Compound, Symmetry, Case, Functional, Electronic specific heat coefficient [mJ/(mol K²)]
RuN2, "Pnnm, No. 58", "ε_[001] = +4.5%, uniaxial", PBEsol+DMFT, 4.938
VOCl2, "C2/m, No. 12", constrained to the NbOCl2 lattice, PBEsol+DMFT, 32.064
Mo2VSe6, Cm, -, PBEsol+DMFT, 17.685
NbRhBi, "F-43m, No. 216", -, PBEsol+DMFT, 18.189
Pt2Ni3Al5, "P4/mmm, No. 123", "(110) slab, 6.3 Å thick film", PBEsol+DMFT, 13.12
IrRhIn4, "P4/mmm, No. 123", -, PBEsol+DMFT, 7.824
Hf3VSi2, "Cmmm, No. 65", -, PBEsol+DMFT, 11.268
NdCoSb2, "P4/nmm, No. 129", -, PBEsol+DMFT, 17.752
VAu, "P2_1/m, No. 11", -, PBEsol+DMFT, 5.560
Mo2O3, "R-3c, No. 167", -, PBEsol+DMFT, 1.220
Nb3Cr8Zn, "P3m1, No. 156", -, PBEsol+DMFT, 30.01
Ru3Ga, "Fm-3m, No. 225", -, PBEsol+DMFT, 27.892